DFT results

Task: estimate the r²SCAN+U result for Sr4YTi5O15 [C2/m].
Answer: average Bader volume per Sr atom 15.6 Å³, average Bader volume per Y atom 13.4 Å³, average Bader volume per Ti atom 6.7 Å³ and average Bader volume per O atom 12.5 Å³

Task: estimate the r²SCAN, by a search for non-collinear orders result for Mn3BaS4 [P3_121].
Answer: net magnetisation with non-collinear spins allowed 0.83 μB per formula unit

Q: What does DFT-r2SCAN give for Y2NBr3 [C2/m]?
A: The electron effective mass m* is 1.38 mₑ.

Task: estimate the DFT-r2SCAN result for Sn3RhY [I4mm].
Answer: interband contribution to ε2 at 0.5 eV 32, interband contribution to ε2 at 0.75 eV 49, interband contribution to ε2 at 1 eV 33, interband contribution to ε2 at 1.25 eV 38, interband contribution to ε2 at 1.5 eV 37 and interband contribution to ε2 at 2 eV 25

Task: estimate the DFT-r2SCAN result for IrLa2 [Pnma].
Answer: La 5d orbital occupancy per atom 2.0, occupied La 5d band centre relative to EF -2.19 eV, La 4f orbital occupancy per atom 0.2, occupied La 4f band centre relative to EF -2.43 eV, Ir 5d orbital occupancy per atom 8.0 and occupied Ir 5d band centre relative to EF -2.89 eV

Task: estimate the DFT-HSE06 result for gallium replacing silicon at the interface between type-B NiSi2(111) and Si(111) (1.95×10¹⁴ per cm²) (remark: an idealized interface; the same calculation in r2SCAN failed its lab check).
Answer: relative energy E_rel on an interior Si lattice site (main interface site taken as zero) 0.92 eV, energy difference ΔE (substitutional site in the 3rd Si atomic plane minus main interfacial site) 0.83 eV, relative energy when substituting for Si in the first NiSi2 atomic layer (main interface site = 0) 0.07 eV, energy to move the dopant from the main interface site to the Si site in the third atomic layer of NiSi2 0.00 eV and energy at the Si site in bulk NiSi2 relative to the main interface site -0.52 eV

Q: What does HSE06+D3 give for rock-salt potassium fluoride?
A: The lattice parameter a is 5.267 Å.
Experimentally, it has a = 5.34 Å (298 K, x-ray diffraction).

Task: estimate the DFT-r2SCAN result for CaTe2O5 [P21/c] (at 300 K).
Answer: median mean free path (MFP) of heat-conducting phonons 20 nm, median vg of heat-carrying phonons 2.0 km/s and median lifetime of heat-carrying phonons 9.0 ps